Simulation summary

Formula & Space group & Case & Theory & Remark & Substitution energy [eV] \\
\hline
tetragonal Ca-Sc-Ga compound CaScGa & P4/nmm, #129 & Ge substitutional on Ga (GeGa), 1 out of 8 & hybrid DFT (HSE06) & doubtful: it includes the strain energy of another functional's geometry & -0.80 \\